{"formula": "trigonal SrAl2Si2", "sg": "P-3m1", "xc": "r2SCAN meta-GGA", "square root of the c-axis mean-square displacement (MSD) of Sr at 298 K [Å]": 0.093, "298 K rms displacement ⟨u_⊥c²⟩^(1/2) of strontium atoms [Å]": 0.091, "square root of the c-axis mean-square displacement (MSD) of Al at 298 K [Å]": 0.091, "298 K rms displacement ⟨u_⊥c²⟩^(1/2) of aluminum atoms [Å]": 0.088, "square root of the c-axis mean-square displacement (MSD) of Si at 298 K [Å]": 0.085, "298 K rms displacement ⟨u_⊥c²⟩^(1/2) of silicon atoms [Å]": 0.083}
{"formula": "triclinic V7S8", "sg": "P-1", "xc": "r2SCAN meta-GGA", "r.m.s. amplitude of vibration of vanadium parallel to the a axis at 298 K [Å]": 0.079, "rms displacement of V along the b axis at 298 K [Å]": 0.078, "square root of the c-axis mean-square displacement (MSD) of V at 298 K [Å]": 0.073, "r.m.s. amplitude of vibration of sulfur parallel to the a axis at 298 K [Å]": 0.071, "rms displacement of S along the b axis at 298 K [Å]": 0.071, "square root of the c-axis mean-square displacement (MSD) of S at 298 K [Å]": 0.076}
{"formula": "monoclinic zinc arsenate", "sg": "P2_1/c", "xc": "r2SCAN meta-GGA", "r.m.s. amplitude of vibration of oxygen parallel to the a axis at 298 K [Å]": 0.094, "rms displacement of O along the b axis at 298 K [Å]": 0.099, "square root of the c-axis mean-square displacement (MSD) of O at 298 K [Å]": 0.117}
{"formula": "Y3AuO6", "sg": "P-1", "xc": "r2SCAN meta-GGA", "r.m.s. amplitude of vibration of oxygen parallel to the a axis at 298 K [Å]": 0.079, "rms displacement of O along the b axis at 298 K [Å]": 0.075, "square root of the c-axis mean-square displacement (MSD) of O at 298 K [Å]": 0.081}
{"formula": "Mg3HfZr2N6", "sg": "C2/m", "xc": "r2SCAN meta-GGA", "r.m.s. amplitude of vibration of magnesium parallel to the a axis at 298 K [Å]": 0.072, "rms displacement of Mg along the b axis at 298 K [Å]": 0.077, "square root of the c-axis mean-square displacement (MSD) of Mg at 298 K [Å]": 0.071, "r.m.s. amplitude of vibration of hafnium parallel to the a axis at 298 K [Å]": 0.057, "rms displacement of Hf along the b axis at 298 K [Å]": 0.051, "square root of the c-axis mean-square displacement (MSD) of Hf at 298 K [Å]": 0.058}
{"formula": "alpha-magnesium orthogermanate", "xc": "r2SCAN meta-GGA", "r.m.s. amplitude of vibration of oxygen parallel to the a axis at 298 K [Å]": 0.077, "rms displacement of O along the b axis at 298 K [Å]": 0.076, "square root of the c-axis mean-square displacement (MSD) of O at 298 K [Å]": 0.069}
{"formula": "rhombohedral RbCeTe2", "sg": "R-3m", "xc": "r²SCAN+rVV10", "square root of the c-axis mean-square displacement (MSD) of Rb at 298 K [Å]": 0.132, "298 K rms displacement ⟨u_⊥c²⟩^(1/2) of rubidium atoms [Å]": 0.149, "square root of the c-axis mean-square displacement (MSD) of Ce at 298 K [Å]": 0.120, "298 K rms displacement ⟨u_⊥c²⟩^(1/2) of cerium atoms [Å]": 0.100, "square root of the c-axis mean-square displacement (MSD) of Te at 298 K [Å]": 0.116, "298 K rms displacement ⟨u_⊥c²⟩^(1/2) of tellurium atoms [Å]": 0.113}
{"formula": "trigonal Mn2Ga2Se5", "sg": "P-3m1", "xc": "r²SCAN+rVV10", "298 K rms displacement ⟨u_⊥c²⟩^(1/2) of manganese atoms [Å]": 0.136, "298 K rms displacement ⟨u_⊥c²⟩^(1/2) of gallium atoms [Å]": 0.108, "298 K rms displacement ⟨u_⊥c²⟩^(1/2) of selenium atoms [Å]": 0.113}
{"formula": "Be2(BO3)(OH)", "sg": "Pbca", "xc": "r2SCAN meta-GGA", "r.m.s. amplitude of vibration of boron parallel to the a axis at 298 K [Å]": 0.059, "rms displacement of B along the b axis at 298 K [Å]": 0.074, "square root of the c-axis mean-square displacement (MSD) of B at 298 K [Å]": 0.071, "r.m.s. amplitude of vibration of oxygen parallel to the a axis at 298 K [Å]": 0.069, "rms displacement of O along the b axis at 298 K [Å]": 0.084, "square root of the c-axis mean-square displacement (MSD) of O at 298 K [Å]": 0.081}
{"formula": "triclinic Li4WO5", "sg": "P-1", "xc": "r2SCAN meta-GGA", "r.m.s. amplitude of vibration of oxygen parallel to the a axis at 298 K [Å]": 0.078, "rms displacement of O along the b axis at 298 K [Å]": 0.084, "square root of the c-axis mean-square displacement (MSD) of O at 298 K [Å]": 0.079}
{"formula": "Mn3AlB4", "sg": "Pmmm", "xc": "r2SCAN meta-GGA", "r.m.s. amplitude of vibration of boron parallel to the a axis at 298 K [Å]": 0.069, "rms displacement of B along the b axis at 298 K [Å]": 0.057, "square root of the c-axis mean-square displacement (MSD) of B at 298 K [Å]": 0.062}
{"formula": "orthorhombic CoTe2", "sg": "Pnnm", "xc": "r2SCAN meta-GGA", "r.m.s. amplitude of vibration of cobalt parallel to the a axis at 298 K [Å]": 0.078, "rms displacement of Co along the b axis at 298 K [Å]": 0.078, "square root of the c-axis mean-square displacement (MSD) of Co at 298 K [Å]": 0.078, "r.m.s. amplitude of vibration of tellurium parallel to the a axis at 298 K [Å]": 0.077, "rms displacement of Te along the b axis at 298 K [Å]": 0.075, "square root of the c-axis mean-square displacement (MSD) of Te at 298 K [Å]": 0.081}
{"formula": "Ca5Si2N6", "sg": "C2/c", "xc": "r2SCAN meta-GGA", "r.m.s. amplitude of vibration of calcium parallel to the a axis at 298 K [Å]": 0.098, "rms displacement of Ca along the b axis at 298 K [Å]": 0.091, "square root of the c-axis mean-square displacement (MSD) of Ca at 298 K [Å]": 0.091, "r.m.s. amplitude of vibration of silicon parallel to the a axis at 298 K [Å]": 0.064, "rms displacement of Si along the b axis at 298 K [Å]": 0.070, "square root of the c-axis mean-square displacement (MSD) of Si at 298 K [Å]": 0.062}
{"formula": "orthorhombic cesium aluminum hydride", "xc": "r2SCAN meta-GGA", "r.m.s. amplitude of vibration of cesium parallel to the a axis at 298 K [Å]": 0.191, "rms displacement of Cs along the b axis at 298 K [Å]": 0.220, "square root of the c-axis mean-square displacement (MSD) of Cs at 298 K [Å]": 0.200, "r.m.s. amplitude of vibration of aluminum parallel to the a axis at 298 K [Å]": 0.207, "rms displacement of Al along the b axis at 298 K [Å]": 0.214, "square root of the c-axis mean-square displacement (MSD) of Al at 298 K [Å]": 0.203}
{"formula": "monoclinic CuPdTeO6", "sg": "C2/c", "xc": "r2SCAN meta-GGA", "r.m.s. amplitude of vibration of tellurium parallel to the a axis at 298 K [Å]": 0.056, "rms displacement of Te along the b axis at 298 K [Å]": 0.056, "square root of the c-axis mean-square displacement (MSD) of Te at 298 K [Å]": 0.068, "r.m.s. amplitude of vibration of oxygen parallel to the a axis at 298 K [Å]": 0.077, "rms displacement of O along the b axis at 298 K [Å]": 0.076, "square root of the c-axis mean-square displacement (MSD) of O at 298 K [Å]": 0.082}
{"formula": "monoclinic Y4GeTe4", "sg": "C2/m", "xc": "r²SCAN+rVV10", "r.m.s. amplitude of vibration of tellurium parallel to the a axis at 298 K [Å]": 0.093, "rms displacement of Te along the b axis at 298 K [Å]": 0.093, "square root of the c-axis mean-square displacement (MSD) of Te at 298 K [Å]": 0.093}